With r²SCAN, we obtain for AlMo4Se8 (F-43m) a Mo quadrupolar coupling constant C_Q (absolute value) of 1.29 MHz and a highest pure quadrupole resonance frequency of molybdenum of 0.361 MHz. With r2SCAN+rVV10, we obtain for Ca5Ge2Te2 (Cmce, orthorhombic) a shear modulus G of 32.2 GPa, an elastic modulus (E) of 78.3 GPa, a Poisson's coefficient ν of 0.21, a density of 4.00 g/cc, a bulk modulus B of 45.6 GPa and an elastic anisotropy index Aᵁ of 0.07. Calculations on Sc4MgC2Sb (P-6m2) with r²SCAN yield a Sb 5p-band center vs. E_F (occupied states) of -3.26 eV. Calculations on the cesium magnesium scandium iodide CsMgScI6 (P312, trigonal) with r2SCAN shifted to the HSE06 gap with spin–orbit coupling yield a photon energy hν at the 1 per micron onset of direct absorption of 3.25 eV, a computed absorption edge offset above E_g of 0.07 eV, a photon energy hν at the 10 per micron onset of direct absorption of 3.50 eV, a direct absorption coefficient at 589 nm of 0.00 per μm and an ideal solar cell efficiency for a 0.5 μm thick absorber with direct absorption only of 2.5 %. Calculations on PuGa2 (P6/mmm) with r²SCAN yield an abs. cross section per particle volume (small sphere in water, 400–700 nm) of 13 μm²/μm³ and an abs. cross section per particle volume (small sphere in water, 700–1350 nm) of 6.3 μm²/μm³. Calculations on Ta2O5 (ditantalum pentoxide) (Pmmn, orthorhombic) (-0.5% uniaxial deformation along [100]) with GGA-PBEsol yield an E_strained − E_unstrained of 0.310 meV/atom and a σ_uniaxial (tensile > 0) of -1.298 GPa. With r²SCAN, we obtain for the Mn-Nb-Al compound Mn2NbAl (P4/mmm, tetragonal) a nearest-neighbour bond length d(Mn–Al) of 2.68 angstrom and a nearest-neighbour bond length d(Mn–Nb) of 2.68 angstrom. Calculations on a neutral S antisite on the Mo site (site 2 of 3) in ordered MoS0.5Te1.5 (P-6m2, hexagonal) (relative to the pure elements, supercell of 36 atoms) with MACE-MPA-0 (machine-learned potential) (remark: doubtful: it includes the strain energy of another functional's geometry) yield an E_f of 3.87 eV.